{"formula": "tetragonal Cu2DyGdO2Se2", "sg": "P4mm", "xc": "r2SCAN", "distance to the next valence band of its spin [eV]": 0.00}
{"formula": "trigonal CdSnTe2", "sg": "P3m1", "xc": "r2SCAN+rVV10", "density [g/cm³]": 5.488, "mean distance to the nearest neighbour [Å]": 2.837, "lattice constant a [Å]": 4.483, "lattice constant c [Å]": 16.91, "mean distance from the Cd site to its 4 nearest neighbours [Å]": 2.773}
{"formula": "monoclinic PbS2O8", "sg": "C2/m", "xc": "r2SCAN+rVV10", "energy of formation [eV per atom]": -1.22}
{"formula": "amorphous (Ta2O5)0.504(TiO2)0.195(GeO2)0.18(HfO2)0.12", "xc": "r2SCAN+rVV10", "remark": "a learned potential made the glass", "density [g/cm³]": 7.01}
{"formula": "Cs2TlCl5", "sg": "I4mm", "case": "-0.75% uniaxial strain along [110]", "xc": "PBEsol", "computed smallest direct gap [eV]": 2.356}
{"formula": "orthorhombic MoV4Hf", "sg": "Cmmm", "xc": "PBEsol", "bulk modulus [GPa]": 181}
{"formula": "ZnAsP", "sg": "Cm", "xc": "r2SCAN", "volume [Å³ per atom]": 17.6}
{"formula": "BaNi2Al9", "sg": "P6/mmm", "case": "neutral Al vacancy, site 3f at 0.5 0 0, Al-rich", "xc": "r2SCAN", "defect formation energy [eV]": 0.74}
{"formula": "tetragonal Ir3Nb2Mg", "sg": "P4/mmm", "xc": "HSE06", "lowest optical phonon at the zone centre (negative if imaginary) [cm⁻¹]": 76.96}
{"formula": "Sc2ZrRu3", "sg": "P-3m1", "xc": "r2SCAN", "field gradient Vzz (Sc) [×10²¹ V/m²]": -0.11, "field gradient's asymmetry (Sc)": 0.00, "quadrupole coupling size (Sc) [MHz]": 0.600, "highest NQR line (Sc) [MHz]": 0.129, "field gradient Vzz (Zr) [×10²¹ V/m²]": 0.70, "field gradient's asymmetry (Zr)": 0.00}
{"formula": "monoclinic Mn2Ba2P2N", "sg": "C2/m", "xc": "r2SCAN", "largest spin moment within a sphere [μB]": 2.99}
{"formula": "hexagonal In3Pd3Mg2", "sg": "P6_3/mcm", "xc": "r2SCAN", "mean Bader basin volume (Mg) [Å³]": 5.9, "mean Bader basin volume (Pd) [Å³]": 24.7, "mean Bader basin volume (In) [Å³]": 20.8}
{"formula": "K3Ac2PuO6", "sg": "C2/m", "xc": "r2SCAN", "energy of formation [eV per atom]": -2.75}
{"formula": "orthorhombic Au2Ag4Sr", "sg": "Cmmm", "xc": "r2SCAN", "permittivity at 633 nm (ε1)": -12, "permittivity at 633 nm (ε2)": 12}
{"formula": "NaScPuBr6", "sg": "P-31c", "xc": "r2SCAN+rVV10", "energy above hull [meV/atom]": 24, "cohesive energy [eV/atom]": 3.86, "density [g/cm³]": 4.70, "formation energy with spin-orbit coupling [eV/atom]": -1.834}
{"formula": "Ba4PdPt3", "sg": "Pmm2", "xc": "r2SCAN", "sunlight absorbed by an opaque piece [%]": 56, "daylight through a 10 nm film [%]": 35, "width of hyperbolic range [eV]": 0.00, "mean interband ε2 from 800 to 2500 nm": 18}
{"formula": "monoclinic EuKPSe4", "sg": "P2_1/m", "xc": "PBE", "energy of formation [eV per atom]": -0.99}
{"formula": "triclinic SnAu2K2S4", "sg": "P-1", "case": "positive charge carriers (holes)", "xc": "HSE06+SOC", "highest power factor over relaxation time (300 K) [×10¹⁰ W/(m K² s)]": 4.4, "highest power factor over relaxation time (600 K) [×10¹⁰ W/(m K² s)]": 8.2, "highest power factor over relaxation time (900 K) [×10¹⁰ W/(m K² s)]": 9.6}
{"formula": "orthorhombic Sn3Ga2La3(110) surface", "sg": "Cmcm", "case": "outermost layer Sn, subsurface Sn and 2 La", "xc": "r2SCAN", "surface energy [J/m²]": 0.96}
{"formula": "sodalite-type Li4Be3P3O12Cl", "case": "conduction-band electrons", "xc": "HSE06+SOC", "Seebeck coefficient at 600 K (doping 1e+18 per cm³) [μV/K]": -508, "Seebeck coefficient at 600 K (doping 1e+19 per cm³) [μV/K]": -312, "Seebeck coefficient at 600 K (doping 1e+20 per cm³) [μV/K]": -136}
{"formula": "monoclinic GaCuNa2O4", "sg": "P2/m", "xc": "r2SCAN+U", "bulk modulus [GPa]": 132}
{"formula": "rhombohedral BiPb2LaO6", "sg": "R-3", "xc": "r2SCAN", "energy of formation [eV per atom]": -1.79}
{"formula": "CaNiIr", "sg": "Imma", "xc": "r2SCAN", "shear modulus [GPa]": 59}
{"formula": "tetragonal Pt5Ni3P3", "sg": "I4_1md", "xc": "r2SCAN", "density [g/cm³]": 13.47, "energy above competing phases [meV/atom]": 63, "cohesive energy [eV/atom]": 5.17, "states at Fermi level [per eV per atom]": 0.47}